Computed values

hexagonal Rb3Bi (space group P6_3/mmc) by r²SCAN + spin-orbit coupling (remark: The undoped crystal's own electrons and holes change the coefficient by 10 μV/K or more up to 10²⁰ per cm³ at 300 K, up to 10²¹ at 600 K and up to 10²¹ at 900 K, and the second set's often at heavier doping and lower temperature too. Those values, of which some even have their sign reversed, hang on the overlap, and on giving electrons and holes the same relaxation time. r2SCAN can close a real gap. HSE06 gives these bands no gap) => undoped Seebeck coefficient (300 K) -52 μV/K, undoped Seebeck coefficient (600 K) -70 μV/K, undoped Seebeck coefficient (900 K) -80 μV/K
ScHf2Ge2 (space group P4/mbm) by r²SCAN => electrons per atom (filled shells, Ge 4p) 3.1, band centre from the Fermi level (filled shells, Ge 4p) -3.13 eV